Calculated properties

With r2SCAN, we obtain for monoclinic ordered PbS$_{0.8}$Se$_{0.2}$ (C2/m) a lowest optical phonon at the zone centre (negative if imaginary) of 29.46 cm⁻¹. With r2SCAN, we obtain for ZnCoON (P4/nmm) a field gradient Vzz (N) of -1.02 ×10²¹ V/m², a field gradient's asymmetry (N) of 0.53, a quadrupole coupling size (N) of 0.505 MHz and a highest NQR line (N) of 0.446 MHz. Calculations on tetragonal ordered Hg$_{0.5}$Zn$_{0.5}$Se (P-4m2) with r2SCAN+rVV10 yield a nearest neighbours (Zn–Se) of 2.46 Å and a nearest neighbours (Hg–Se) of 2.65 Å. Calculations on the (111) face of orthorhombic Nb(S$_2$)(P$_2$S$_6$) (Cmce) (terminated by S over 2 S) with r2SCAN+rVV10 yield a calculated gap at face of 1.55 eV. Calculations on tetragonal Hf-Co-Rh compound HfCoRh$_2$ (P4/mmm) with r2SCAN yield a field gradient Vzz (Hf) of -0.90 ×10²¹ V/m², a field gradient's asymmetry (Hf) of 0.00, a quadrupole coupling size (Hf) of 73.3 MHz, a highest NQR line (Hf) of 15.7 MHz, a field gradient Vzz (Co) of 6.46 ×10²¹ V/m² and a field gradient's asymmetry (Co) of 0.00. With r2SCAN+rVV10, we obtain for orthorhombic francium zinc sulfide Fr$_2$ZnS$_2$ (Ibam) an elastic constant (C44) of 2.6 GPa, an elastic constant (C55) of 16.1 GPa and an elastic constant (C66) of 2.7 GPa. With r2SCAN, we obtain for a neutral Ir-on-Ga antisite in FeIrGa (P-62m) (27-atom cell) a mean outward shift of the defect site's first shell of neighbours of -0.031 Å and a largest shift of a host atom of 0.128 Å. With r2SCAN, we obtain for monoclinic cesium mercury chloride Cs$_6$Hg$_2$Cl (P2$_1$/c) an energy of formation of -0.57 eV per atom. With r2SCAN, against HSE06's band edges, we obtain for Rh$_{\mathrm{Sc}}$ in rhombohedral scandium rhodium oxide Sc$_3$RhO$_6$ (R-3) a defect's donor level, below the conduction-band bottom of 2.86 eV, a defect's acceptor level, above the valence-band top of 2.49 eV and a defect's deepest level, from the nearer band edge of 1.37 eV. With r2SCAN, we obtain for A-site-ordered perovskite CaCu$_3$Ru$_4$O$_{12}$ a colour CIELAB (L*) of 58 and a colour CIELAB (b*) of 3. With r2SCAN+U, we obtain for orthorhombic copper indium fluoride Cu$_2$InF$_6$ (Pnnm) a nearest neighbours (Cu–F) of 1.99 Å and a nearest neighbours (In–F) of 2.08 Å. With r2SCAN, we obtain for BaAgBiS3 (P21/m, No. 11) a lowest optical phonon at the zone centre (negative if imaginary) of 34.60 cm⁻¹, a mean lattice thermal conductivity at 300 K of 0.835 W/(m K) and a mean lattice thermal conductivity at 300 K with a single isotope of each element of 0.835 W/(m K). With HSE06 + SOC, we obtain for holes in AlSiTe (R-3m) a Seebeck coefficient at 300 K (doping 1e+18 per cm³) of 402 μV/K, a Seebeck coefficient at 300 K (doping 1e+19 per cm³) of 212 μV/K and a Seebeck coefficient at 300 K (doping 1e+20 per cm³) of 69 μV/K. Calculations on monoclinic strontium scandium oxide Sr$_2$Sc$_2$O$_5$ (C2/m) with r2SCAN yield a highest polar longitudinal frequency of 719 cm-1. Calculations on rhombohedral Sr-Pd-Pt-In compound SrPdPtIn (R3m) with r2SCAN yield an interband ε2 (0.5 eV) of 71, an interband ε2 (0.75 eV) of 39, an interband ε2 (1 eV) of 16, an interband ε2 (1.25 eV) of 8.7, an interband ε2 (1.5 eV) of 6.2 and an interband ε2 (2 eV) of 7.3. Calculations on rhombohedral tungsten carbide W$_4$C$_3$ (R-3m) (on the lattice of V4C3) with r2SCAN yield a density of states within about 0.2 eV of the Fermi level of 0.391 states/eV per atom, a shear modulus (Hill average) of 242.9 GPa, a Young's modulus (Hill average) of 648.4 GPa, an elastic constant C11 of 955.4 GPa, an elastic constant C12 of 420.8 GPa and an elastic constant C13 of 553.5 GPa.